Calculated properties

r²SCAN gives the (010) surface of Ba2CaO3 in Fddd an E_surf of 0.43 J/m^2.